First-principles data

hexagonal Ta3AlC2 (P6_3/mmc, #194), Ta 4f core level, reference: tantalum, in space group 229 by r²SCAN → core-level binding energy referenced to the Fermi level 23.14 eV, core-level shift 1.54 eV, initial-state BE shift 1.33 eV, core-level shift due to final-state effects 0.21 eV
cubic TiAuZnIn (F-43m, #216) by SCAN+rVV10 → E_form -0.24 eV per atom
cubic CdCr2Te4 (Fd-3m, #227) by r²SCAN → calculated direct band gap 0.37 eV
orthorhombic ZrRhPdAu (Pmmm, #47), -1.6% uniaxial strain along [010] by SOGGA → mean atomic volume 15.7 Å³ per atom
hexagonal HfRhSn (P-62m, #189) by r²SCAN → bulk modulus B_0 163 GPa
lanthanum oxyorthosilicate (−101) with a CuAu(101) overlayer by r2SCAN+rVV10 (remark: this method failed a lab check: a work of adhesion's change between two substrates) → reversible work per unit area to separate the interface into two free surfaces 0.85 J/m², effective work of adhesion min(W_sep, 2γ_metal) 0.85 J/m², contact angle 113 degrees
tetragonal BeCu2SiS4 (I-42m, #121), +1% biaxial strain in the (100) plane by r²SCAN → static relative permittivity 8.6
hexagonal SrZnOTe (P6_3mc, #186), electrons by r2SCAN + SOC → thermoelectric power at 900 K and a carrier density of 1e+18 cm⁻³ -514 uV/K, thermoelectric power at 900 K and a carrier density of 1e+19 cm⁻³ -327 uV/K, thermoelectric power at 900 K and a carrier density of 1e+20 cm⁻³ -207 uV/K, thermoelectric power at 900 K and a carrier density of 1e+21 cm⁻³ -129 uV/K
tetragonal Ca2NiPt3Ge4 (P-4m2, #115) by r²SCAN → 4p-projected electron count per Ge site in the occupied bands 3.1, occupied Ge 4p band center relative to the Fermi level -3.80 eV
TaPt2Se3Te3 (Cm), (010) surface, 7.7 Å film by PBEsol → calculated smallest direct gap 0.201 eV
Na4Al3Si3O12I (P-43n) by r²SCAN → elastic modulus c11 93.1 GPa, elastic modulus c12 44.6 GPa, elastic modulus c44 35.8 GPa
(0 0 1) monoclinic UPb2TeO8 surface (P2_1/c, #14), 11.9 Å film by r²SCAN → surface IP 6.13 eV
tetragonal Pd5AgAs (P4/mmm, #123) by r²SCAN → calculated energy band gap 0.00 eV
hexagonal Nb3SnB2 (P6_3/mmc, #194) by r²SCAN → density of states at the Fermi level with spin-orbit coupling 0.31 per eV per atom
A15 Ti3Pt, substitutional calcium impurity at the platinum site, 1 in 8 by r²SCAN → ΔE_sub 5.91 eV
PdAuZn6 (P4/mmm) by r²SCAN → unscreened Drude plasma energy 8.03 eV, smallest principal value of unscreened ħω_p 7.04 eV, lowest plasmon frequency 13.04 eV, Q_LSP (−ε′/ε″) at 633 nm 1.2, percentage of solar radiation absorbed by an opaque slab 20 %, daylight transmission at 10 nm thickness 25 %
orthorhombic ScAlSn (Cmcm, #63) by r²SCAN → bulk modulus B_0 76 GPa
L10 Ni2FeGa (I4/mmm) by r²SCAN → mean imaginary dielectric constant ε₂ due to interband transitions at wavelengths of 800 to 2500 nm 14
orthorhombic RbPtSi (Cmce, #64) by r²SCAN → unscreened Drude plasma energy 3.19 eV, smallest principal value of unscreened ħω_p 0.46 eV, lowest plasmon frequency 21.31 eV, Q_LSP (−ε′/ε″) at 633 nm 0.46, percentage of solar radiation absorbed by an opaque slab 52 %, daylight transmission at 10 nm thickness 61 %
dolomite-type barium titanium borate (R-3, #148), substitutional samarium impurity at the barium site by HSE06 (remark: further charges may be stable; The perfect crystal gains by a distortion that a defect or a carrier set off in another calculation, so it is probably unstable at 0 K, and these numbers are for the undistorted form; 4f levels left out) → (+/0) defect level above the top of the valence band 3.47 eV, (+/0) defect level below the bottom of the conduction band 0.76 eV
monoclinic PbTiF5 (C2/c, #15) by r2SCAN+U → 6s-projected electron count per Pb site in the occupied bands 1.9, normalized first moment of the occupied Pb 6s projected density of states about the VBM -6.83 eV, 6p-projected electron count per Pb site in the occupied bands 0.6, normalized first moment of the occupied Pb 6p projected density of states about the VBM -6.27 eV, 3d-projected electron count per Ti site in the occupied bands 1.9, normalized first moment of the occupied Ti 3d projected density of states about the VBM -3.39 eV
monoclinic SnGe5Te6 (P2/m, #10) by r²SCAN → lattice constant a 7.408 Å, unit-cell edge length b 4.260 Å, c 10.47 Å, crystal density 6.268 g/cm³, avg. NN distance r_NN 2.991 Å, cell angle beta (conventional cell) 90.13 degrees
hexagonal nickel antimonide (0001) grown on cubic RuGe(100) by r2SCAN+rVV10 → minimum atom–atom distance between film and substrate 2.27 Å, potential step due to the interface dipole -0.14 eV
trigonal MgAl2O4 (magnesium aluminate) (P3m1, #156), at 600 K by r²SCAN → lattice thermal conductivity κ_L in the a direction 12 W/(m K), lattice thermal conductivity along the b axis 12 W/(m K), c-axis phonon thermal conductivity k_ph 11 W/(m K)